Sr2GaSi in Amm2
functional: DFT (r2SCAN)
cell volume V (Z = 2): 235.4 Å³
volume per atom: 29.42 Å³

hexagonal-diamond Ge in P63/mmc
functional: DFT (PBE)
volume of the unit cell: 95.85 Å³
number of atoms in the cell: 4